Simulation summary

According to r2SCAN+rVV10, Ba12FeSi3S20 in Pm has a mean on site force constant (Ba) of 68 N/m, a mean on site force constant (Fe) of 226 N/m, a mean on site force constant (Si) of 328 N/m and a mean on site force constant (S) of 110 N/m.